* CsPb2BrF4 (space group P4/mmm): r2SCAN+rVV10 cell volume V 176.2 Å³, number of atoms in the cell 8, volume per atom 22.02 Å³
* face-centered cubic Au: MS2 unit cell volume (4 atoms) 67.65 Å³, volume per atom 16.91 Å³
* cubic CdH (space group F-43m): DFT-r2SCAN volume of the conventional unit cell (Z = 4) 117.5 Å³
* tetragonal In2AsSb (space group P-4m2): PBE+D3(BJ) unit cell volume 127.7 Å³, number of formula units Z 1
* orthorhombic Sr3ZrSn2O9 (space group Cmmm): DFT-PBEsol unit-cell volume 409.7 Å³, number of atoms in the cell 30, volume per atom 13.66 Å³
* Co2GaF7 (space group P21/c): r2SCAN+U unit-cell volume 459.6 Å³, number of atoms in the cell 40
* HfNI (space group R-3m): HSE06+D3 unit cell volume (hexagonal axes) 354.8 Å³, number of atoms in the cell 18
* orthorhombic YSc4As5 (space group Immm): DFT-r2SCAN unit cell volume 427.8 Å³, number of atoms in the cell 20, volume per atom 21.39 Å³
* monoclinic Ca8Y7Bi8GaSe32 (space group Cm): DFT-r2SCAN unit cell volume 3231 Å³, number of atoms in the cell 112, volume per atom 28.85 Å³
* trigonal CaBi2O6 (space group P-31m): DFT-PBEsol unit cell volume (Z = 1) 132.3 Å³
* hexagonal ScTaN2 (space group P63/mmc): DFT-r2SCAN cell volume V (8 atoms) 85.68 Å³
* tetragonal MgRh2PdB (space group P4/mmm): SevenNet-l3i5 (machine-learned potential) unit cell volume (5 atoms) 70.48 Å³
* trigonal Ba3NiTa2O9 (space group P-3m1): DFT-PBE unit cell volume (Z = 1) 207.6 Å³
* tetragonal W2RuAl5 (space group P4/mmm): DFT-r2SCAN unit cell volume (Z = 1) 118.2 Å³
* YAlMoN4 (space group I222): DFT-r2SCAN volume of the unit cell (14 atoms) 187.6 Å³
* zincblende GaN (space group F-43m): DFT-r2SCAN volume of the unit cell 91.00 Å³, number of formula units Z 4, volume per atom 11.37 Å³
* cubic NaBiF6 (space group Fm-3m): DFT-r2SCAN unit cell volume 622.1 Å³, number of atoms in the cell 32, volume per atom 19.44 Å³
* tetragonal MnFe2Pt4Ni5 (space group P4mm): PET-OMat-S (machine-learned potential) unit-cell volume 153.3 Å³, number of formula units Z 1
* triclinic VN2O7 (space group P-1): r2SCAN+U+rVV10 unit cell volume 805.2 Å³, number of atoms in the cell 60, volume per atom 13.42 Å³
* cubic NiCuZnGa (space group F-43m): DFT-r2SCAN volume of the unit cell (16 atoms) 195.2 Å³
* monoclinic RuVO4 (space group Pc): DFT-r2SCAN unit-cell volume (Z = 2) 120.5 Å³
* TlSnI3 (space group Cmcm): DFT-r2SCAN unit cell volume (20 atoms) 818.8 Å³
* tetragonal VPdAu (space group I4mm): DFT-PBEsol conventional cell volume 88.39 Å³, number of formula units Z 2
* tetragonal Ca6ZnGa (space group I4/mmm): DFT-r2SCAN volume of the unit cell 532.2 Å³, number of formula units Z 2